Calculated properties

amorphous AlHfO (atomic ratio Al:Hf:O = 25:12.5:62.5), N replacing O, site-to-site average by HSE06 (remark: this method missed its lab check; a learned potential made the glass) => vertical transition level (0 → -1) relative to the valence band maximum 3.76 eV, vertical CTL (0 → -1) depth from the CBM 1.97 eV, vertical transition level (-1 → 0) relative to the valence band maximum 0.58 eV, vertical CTL (-1 → 0) depth from the CBM 5.15 eV
Pd<sub>5</sub>Cu<sub>6</sub>Au in Immm, no. 71 by r²SCAN => average Pd Bader charge -0.25 e, average Cu Bader charge 0.27 e, average Au Bader charge -0.38 e
Sr<sub>2</sub>Pt<sub>4</sub>AuIn<sub>3</sub> in P-4m2, no. 115 by r²SCAN => shear modulus 20.5 GPa, tensile modulus 57.3 GPa, Poisson's ratio 0.40, crystal density 11.1 g/cm^3, bulk modulus B 90.8 GPa, universal anisotropy index A^U 0.29
La<sub>2</sub>Au<sub>3</sub>Ge in Pmm2, no. 25 by r²SCAN => interband ε<sub>2</sub> at 3 eV 9.0, interband ε<sub>2</sub> at 5 eV 7.7
LuCuGa in P6<sub>3</sub>/mmc, no. 194 by vdW-DF-cx => density of states within about 0.2 eV of the Fermi energy 0.523 states/eV per atom
Sr3LaBiCu2HgO10 in P1 by r2SCAN+U => V/N 14.2 Å3/atom
Cs<sub>5</sub>Tl<sub>9</sub> in P-62m, no. 189 by r²SCAN => Tl 6s PDOS at E<sub>F</sub> (states/eV/Tl atom) 0.061, Tl 6p PDOS at E<sub>F</sub> (states/eV/Tl atom) 0.55
Zr<sub>8</sub>O<sub>3</sub>N in C2/m, no. 12 by r²SCAN => resistivity × MFP, worst axis 33.3 ×10⁻¹⁶ Ω m²